Simulation summary

r²SCAN run on Ir₂S₄Sr in Fd3̄m finished: volume of the unit cell = 1198 Å³, number of atoms in the cell = 56
DFT-LDA run on Au₂CeSi₂ in I4/mmm finished: volume of the unit cell (10 atoms) = 182.2 Å³